At the hybrid DFT (HSE06) level, a Mo dopant on a Sn site (Mo(Sn)) in Sn–O glass (33.3 at.% Sn and 66.7 at.% O) (mean over sites) (remark: this method missed its lab check; a learned potential made the glass; only 1 of 6 sites gave a value) shows a vertical (Franck–Condon) +2 → +1 transition level above the VBM of 2.64 eV and a vertical CTL (+2 → +1) depth from the CBM of -0.46 eV. At the hybrid DFT (HSE06) level, a Cr dopant on a Si site (Cr(Si)) in Si–O glass (33.3 at.% Si and 66.7 at.% O) (mean over sites) (remark: this method missed its lab check; a learned potential made the glass; HSE06 spreads holes too much in silica; often inside a band) shows a vertical (Franck–Condon) -1 → -2 transition level above the VBM of 8.65 eV and a vertical CTL (-1 → -2) depth from the CBM of -1.16 eV. According to hybrid DFT (HSE06), a Se dopant on a Zr site (Se(Zr)) in Zr–O glass (33.3 at.% Zr and 66.7 at.% O) (mean over sites) (remark: this method missed its lab check; a learned potential made the glass) has a vertical (Franck–Condon) +2 → +1 transition level above the VBM of 4.26 eV, a vertical CTL (+2 → +1) depth from the CBM of 0.97 eV, a vertical (Franck–Condon) +1 → +2 transition level above the VBM of -0.19 eV, a vertical CTL (+1 → +2) depth from the CBM of 5.38 eV, a vertical (Franck–Condon) +1 → 0 transition level above the VBM of 2.44 eV and a vertical CTL (+1 → 0) depth from the CBM of 2.77 eV. At the hybrid DFT (HSE06) level, interstitial Zn in amorphous Ta2O5 (mean over sites) (remark: this method missed its lab check; a learned potential made the glass; only 3 of 6 sites gave a value) shows a vertical (Franck–Condon) +1 → +2 transition level above the VBM of 2.70 eV and a vertical CTL (+1 → +2) depth from the CBM of 2.23 eV.